DFT results

* Sr2(O2)F2 [C2/m]: r²SCAN square root of the a-axis mean-square displacement of Sr at 298 K 0.085 Å, rms displacement u_rms of Sr along [010] at T = 298 K 0.083 Å, square root of the c-axis mean-square displacement (MSD) of Sr at 298 K 0.081 Å, square root of the a-axis mean-square displacement of O at 298 K 0.099 Å, rms displacement u_rms of O along [010] at T = 298 K 0.092 Å, square root of the c-axis mean-square displacement (MSD) of O at 298 K 0.110 Å
* Mg2OS [Pmmn, No. 59]: r²SCAN square root of the a-axis mean-square displacement of Mg at 298 K 0.092 Å, rms displacement u_rms of Mg along [010] at T = 298 K 0.080 Å, square root of the c-axis mean-square displacement (MSD) of Mg at 298 K 0.087 Å, square root of the a-axis mean-square displacement of O at 298 K 0.076 Å, rms displacement u_rms of O along [010] at T = 298 K 0.062 Å, square root of the c-axis mean-square displacement (MSD) of O at 298 K 0.074 Å
* LaNiSi2 [Cmcm, No. 63]: r²SCAN square root of the a-axis mean-square displacement of La at 298 K 0.067 Å, rms displacement u_rms of La along [010] at T = 298 K 0.069 Å, square root of the c-axis mean-square displacement (MSD) of La at 298 K 0.066 Å, square root of the a-axis mean-square displacement of Ni at 298 K 0.079 Å, rms displacement u_rms of Ni along [010] at T = 298 K 0.073 Å, square root of the c-axis mean-square displacement (MSD) of Ni at 298 K 0.073 Å
* Ba2TaN3 [C2/c]: r²SCAN square root of the a-axis mean-square displacement of Ba at 298 K 0.107 Å, rms displacement u_rms of Ba along [010] at T = 298 K 0.094 Å, square root of the c-axis mean-square displacement (MSD) of Ba at 298 K 0.096 Å, square root of the a-axis mean-square displacement of Ta at 298 K 0.069 Å, rms displacement u_rms of Ta along [010] at T = 298 K 0.076 Å, square root of the c-axis mean-square displacement (MSD) of Ta at 298 K 0.070 Å